DFT results

| formula | space group | system | functional | remark | result |
|---|---|---|---|---|---|
| C$_{3}$H$_{10}$I$_{3}$NO$_{3}$Pb | C2 | - | r2SCAN+rVV10 | - | average electron effective mass 0.28 m₀ |
| BiTlSe$_{2}$ | R3m | - | PBEsol | - | lowest optical phonon frequency at Γ (imaginary shown as negative) 43.29 cm-1 |
| NbPa$_{2}$AgO$_{8}$ | I-4 | - | r2SCAN | - | DOS effective mass m$_{d}$* of the conduction band 14 m₀; effective DOS N$_{c}$ (T = 300 K) 1.4e+21 per cm³; splitting between the lowest and second-lowest conduction bands 0.02 eV; m$_{h}$* 4.4 m₀; hole density-of-states effective mass 4.2 m₀; effective density of states in the valence band at 300 K 2.1e+20 per cm³ |
| La$_{2}$SeF$_{2}$Cl$_{2}$ | R-3m | -2.4% strain applied along the [1-100] axis | PET-MAD-S 1.6+D3(BJ) (machine-learned potential) | without LO-TO splitting | highest-frequency Γ mode without LO–TO splitting 327 cm-1 |